Simulation summary

Calculations on IrBa3O6 (C2/m) with DFT (r2SCAN) (remark: not the ground state) yield a unit cell volume (20 atoms) of 336.3 Å³ and a volume per atom of 16.82 Å³.

Calculations on Sn11ReO24 (Pmmm) with DFT (r2SCAN) yield a unit cell volume of 433.4 Å³, a number of formula units Z of 1 and a volume per atom of 12.04 Å³.

Calculations on WSm6O12 (R-3) with DFT (r2SCAN) yield a unit cell volume (hexagonal axes, 57 atoms) of 827.1 Å³.

With PET-MAD-S 1.6 (machine-learned potential), we obtain for ZnCd2SSe2 (P3m1) a unit cell volume of 306.9 Å³ and a number of atoms in the cell of 12.

Calculations on NaInTe2 (I4/mcm) with PET-OMat-S (machine-learned potential) yield a unit cell volume of 517.4 Å³ and a number of atoms in the cell of 16.

With MACE-MPA-0 (machine-learned potential), we obtain for Mg5AgIn (P4/mmm) a unit cell volume of 158.5 Å³, a number of atoms in the cell of 7 and a volume per atom of 22.64 Å³.

Calculations on Zn4ScAlO7 (P63/mmc) with SevenNet-0 (machine-learned potential) yield a unit cell volume of 305.6 Å³ and a number of atoms in the cell of 26.

Calculations on GaAl2ScN4 (R-3m) with DFT (LDA) yield a unit cell volume (hexagonal axes) of 218.6 Å³, a number of formula units Z of 3 and a volume per atom of 9.107 Å³.